First-principles data

When Ga2In3As5 (space group #123) is calculated with DFT (r2SCAN), the volume of the conventional unit cell is 232.9 Å³, the number of formula units Z is 1 and the volume per atom is 23.29 Å³.
When ZrSe2I2 (space group C2/m) is calculated with rVV10, the cell volume is 657.8 Å³, the number of atoms in the cell is 20 and the volume per atom is 32.89 Å³.
We ran r2SCAN+SOC on Bi2PdLa (space group #129) and found that its cell volume V (8 atoms) is 220.1 Å³ and its volume per atom is 27.51 Å³.
When Ca2AlNbO6 (space group P4/mmm) is calculated with MACE-MPA-0 (machine-learned potential), the unit cell volume is 119.9 Å³ and the number of formula units Z is 1.
We ran r2SCAN+rVV10 on WTaAlO7 (space group #12) and found that its conventional cell volume (Z = 8) is 852.8 Å³ and its volume per atom is 10.66 Å³.
We ran DFT (r2SCAN) on Ti4HfSe8 (space group #166) and found that its conventional cell volume (hexagonal axes, Z = 3) is 849.0 Å³.
When InSe (space group #58) is calculated with DFT-PBEsol (remark: doubtful: it relaxed to a cell whose proportions differ from the given one's by over 8%), the cell volume is 204.2 Å³, the number of formula units Z is 4 and the volume per atom is 25.53 Å³.
When Bi7Br3 (space group #12) is calculated with PBE+D3(BJ), the unit cell volume (20 atoms) is 662.1 Å³.
When Bi3ScSe4Cl4 (space group #8) is calculated with HSE06+D3(BJ), the volume of the unit cell (Z = 2) is 658.7 Å³.
When Nb2N3 (space group #115) is calculated with DFT (r2SCAN), the unit-cell volume is 51.40 Å³ and the number of formula units Z is 1.
We ran DFT-PBE on CsMoTeO6 (space group Imma) and found that its volume of the unit cell (Z = 4) is 582.8 Å³.
When zinc-blende CdSe is calculated with SevenNet-l3i5 (machine-learned potential), the unit cell volume is 239.5 Å³ and the number of atoms in the cell is 8.
We ran DFT-PBEsol on Zn6Cd2S7Se (space group #8) and found that its unit-cell volume is 670.3 Å³ and its number of formula units Z is 2.
When BiTe (space group #225) is calculated with MACE-MPA-0 (machine-learned potential), the cell volume is 275.1 Å³, the number of formula units Z is 4 and the volume per atom is 34.39 Å³.
We ran BEEF-vdW on W7Nb (space group #123) and found that its conventional cell volume is 131.1 Å³ and its number of formula units Z is 1.
We ran DFT (r2SCAN) on L21-AlTiNi2 and found that its unit-cell volume is 199.8 Å³ and its number of atoms in the cell is 16.